r2SCAN+rVV10 with dielectric-dependent hybrid r2SCAN band edges run on cubic gallium phosphide (110) on top of cubic silicon(110) (remark: this method missed its lab check) finished: conduction offset (film less substrate) = 0.71 eV; vs experiment: the interface of GaP with Si: conduction band offset 0.1 eV (in size, film, (111) face, MBE-grown Si/GaP(111) heterojunction, C-V profiling)
r2SCAN+rVV10 with HSE06 band edges run on trigonal SrMg2Bi2(0001) on top of cubic gallium arsenide (111)B finished: conduction offset (film less substrate) = -0.604 eV
r2SCAN+rVV10 with HSE06 band edges run on trigonal BaMg2Bi2(10-11) on top of cubic antiperovskite Ca3PN(100) finished: conduction offset (film less substrate) = -0.75 eV
HSE run on zinc-blende beryllium telluride (110) on top of cubic cadmium sulfide (110) (remark: this method missed its lab check) finished: conduction offset (film less substrate) = 1.63 eV
r2SCAN+rVV10 with HSE06 band edges run on half-Heusler HoNiSb(100) on top of kesterite Cu2ZnGeTe4(001) (remark: 4f levels left out) finished: conduction offset (film less substrate) = 0.16 eV